DFT results

Compound & Space group & Functional & Unit-cell volume [Å³] & Number of formula units Z & Volume per atom [Å³] \\
\hline
AlPO4 & Pnma, no. 62 & DFT-LDA & 230.9 & 4 & 9.619 \\